orthorhombic SnTiY2O7 [Imma, No. 74] / DFT-r2SCAN (remark: has imaginary modes) / lowest phonon frequency ω_min (imaginary shown as negative) -86 cm⁻¹ / upper limit of the phonon spectrum 804 cm⁻¹
tetragonal Pd3MnTi4 [P4/mmm, No. 123] / PET-OMat-S (machine-learned potential) / elastic tensor component C44 56.66 GPa / ν_VRH 0.367 / aggregate compressional wave velocity VP 5.205 km/s / transverse sound velocity vt of the polycrystalline aggregate 2.382 km/s / Debye temperature from elastic constants 323.1 K
rhombohedral V2TaS6 [R-3, No. 148] / r2SCAN+rVV10 (remark: doubtful) / lowest zone-centre optic mode frequency (negative when imaginary) -249.2 cm⁻¹
sphalerite (zinc(II) sulfide), Al substitutional on Zn adjacent to the Zn vacancy / DFT-r2SCAN (remark: the host may rearrange around Al_Zn–v_Zn(+1)) / trap level Et − Ev (+/−) 0.14 eV